LaIr2Sn2 in I4/mmm
functional: GGA-PBEsol
cell volume (10 atoms): 215.6 Å³

orthorhombic TaMoCo$_{3}$Al$_{3}$ in #25
functional: GGA-PBEsol
cell volume: 105.8 Å³
number of atoms in the cell: 8

hexagonal ZnZrPd$_{2}$ in #194
functional: vdW-DF-cx
cell volume: 133.6 Å³
number of formula units Z: 2

orthorhombic TiRh in #65
functional: r²SCAN
cell volume: 117.7 Å³
number of atoms in the cell: 8

La2O2Se in I4/mmm
functional: r²SCAN
cell volume (10 atoms): 206.9 Å³

orthorhombic Sc$_{2}$GaN$_{3}$ in #71
functional: r²SCAN
cell volume (Z = 2): 130.2 Å³

Cd2Zn2SeSTe2 in P3m1, no. 156
functional: PET-OMAD-S (machine-learned potential)
cell volume: 217.3 Å³
number of formula units Z: 1

trigonal V$_{17}$Au$_{3}$Sn$_{6}$ in #157
functional: GGA-PBE
cell volume: 414.4 Å³
number of formula units Z: 1

tetragonal HfRu$_{5}$Cu$_{2}$ in #139
functional: r²SCAN
cell volume (Z = 2): 224.3 Å³

orthorhombic CdYAl$_{4}$ in #71
functional: SevenNet-l3i5 (machine-learned potential)
cell volume (Z = 2): 240.0 Å³
volume per atom: 20.00 Å³

monoclinic Ag$_{2}$ZnO$_{2}$ in #14
functional: GGA-PBE
cell volume (20 atoms): 300.1 Å³

rhombohedral NiCu$_{3}$ in #166
functional: r2SCAN+rVV10
cell volume (hexagonal axes, 12 atoms): 132.0 Å³